With r2SCAN, we obtain for Zr3CuAu2Ga3Sn3 (P-1) a unit cell volume (Z = 1) of 225.7 Å³ and a volume per atom of 18.81 Å³.
Calculations on ZrOSe (P4/nmm) with r2SCAN yield a unit cell volume of 90.11 Å³ and a number of formula units Z of 2.
Calculations on neptunium phosphide (Fm-3m) with PBEsol yield a unit cell volume of 168.2 Å³ and a number of atoms in the cell of 8.
With MACE-MPA-0 (machine-learned potential), we obtain for CoNi (Fd-3m) a unit cell volume of 350.5 Å³ and a number of atoms in the cell of 32.
Calculations on Sc2CS (R-3m) with SevenNet-l3i5 (machine-learned potential) yield a unit cell volume (hexagonal axes) of 185.5 Å³ and a number of atoms in the cell of 12.
With r²SCAN+rVV10, we obtain for trifluorophosphine (P2_12_12_1) a unit cell volume of 251.0 Å³ and a number of formula units Z of 4.
With PET-OMat-S (machine-learned potential), we obtain for Zr3Co4Ge4 (Immm) a unit cell volume of 331.2 Å³ and a number of atoms in the cell of 22.
Calculations on Mg2Pb2As3P (C2) with r²SCAN+rVV10 yield a unit cell volume of 450.4 Å³ and a number of formula units Z of 2.
Calculations on kamiokite (Fe2Mo3O8) with vdW-DF2 yield a unit cell volume (26 atoms) of 308.6 Å³ and a volume per atom of 11.87 Å³.
With PBE+D3(BJ), we obtain for Mo3ReS5Se3 (Pm) a unit cell volume (Z = 1) of 214.4 Å³.
Calculations on Sr3Pb3SnS8 (R-3m) with r²SCAN+rVV10 yield a unit cell volume (hexagonal axes) of 1253 Å³ and a number of atoms in the cell of 45.
Calculations on SmRu2 (Fd-3m) with r2SCAN yield a unit cell volume of 434.6 Å³ and a number of atoms in the cell of 24.
With PBE, we obtain for TaTi2MoCN3 (P3m1) a unit cell volume of 83.48 Å³ and a number of formula units Z of 1.
With PBEsol, we obtain for Dy2ScS3 (I4/mmm) a unit cell volume of 231.0 Å³, a number of atoms in the cell of 12 and a volume per atom of 19.25 Å³.
Calculations on MnFePt6 (P4/mmm) with PBEsol yield a unit cell volume of 115.7 Å³ and a number of formula units Z of 1.
With PBEsol, we obtain for W2RuIr (I4/mmm) a unit cell volume (8 atoms) of 117.0 Å³.
Calculations on MgSc2Ga2 (P4/mbm) with PET-OMat-S (machine-learned potential) (remark: doubtful: it relaxed to a cell whose proportions differ from the given one's by over 8%) yield a unit cell volume (10 atoms) of 200.5 Å³ and a volume per atom of 20.05 Å³.
With r²SCAN+rVV10, we obtain for SmTbNBr3 (C2/m) a unit cell volume of 626.4 Å³, a number of formula units Z of 4 and a volume per atom of 26.10 Å³.
Calculations on vacancy-ordered double perovskite cesium tin(IV) bromide with PBEsol yield a unit cell volume (Z = 4) of 1262 Å³.
With r2SCAN, we obtain for AgPtAs (F-43m) a unit cell volume of 230.6 Å³ and a number of formula units Z of 4.
Calculations on ScTiMn4 (R3m) with r2SCAN yield a unit cell volume (hexagonal axes, 18 atoms) of 281.3 Å³.
With SCAN+rVV10, we obtain for ordered Cs1.5Rb0.5N3Br (P4) a unit cell volume (12 atoms) of 310.2 Å³.
With PET-OMAD-S+D3(BJ) (machine-learned potential), we obtain for ScSbSe2Te (R3m) a unit cell volume (hexagonal axes, Z = 3) of 369.3 Å³ and a volume per atom of 24.62 Å³.
Calculations on Co2MnO5(OH) (Pmn2_1) with r²SCAN+rVV10 yield a unit cell volume of 158.4 Å³ and a number of formula units Z of 2.
Calculations on Tl2PtSiS4 (I4/mcm) with r²SCAN+rVV10 yield a unit cell volume (Z = 4) of 740.8 Å³.
Calculations on NiGaP (F-43m) with BLYP yield a unit cell volume of 184.6 Å³, a number of formula units Z of 4 and a volume per atom of 15.38 Å³.
Calculations on LaSc3C3 (R3c) with HSEsol yield a unit cell volume (hexagonal axes) of 628.7 Å³, a number of atoms in the cell of 42 and a volume per atom of 14.97 Å³.
With r2SCAN, we obtain for Ca3GaAs3 (Pnma) a unit cell volume (28 atoms) of 687.4 Å³ and a volume per atom of 24.55 Å³.
Calculations on PtSe2F (P-1) with r²SCAN+rVV10 yield a unit cell volume (Z = 2) of 151.8 Å³ and a volume per atom of 18.98 Å³.
Calculations on Si2CGe (R3m) with PBE+D3 yield a unit cell volume (hexagonal axes, 12 atoms) of 192.1 Å³ and a volume per atom of 16.01 Å³.
Calculations on MgPt2Ga (Fmmm) with PET-MAD-S 1.6 (machine-learned potential) yield a unit cell volume of 239.7 Å³ and a number of formula units Z of 4.
With r2SCAN, we obtain for Ca2HfPt4Ga3 (P-4m2) a unit cell volume of 192.9 Å³ and a number of atoms in the cell of 10.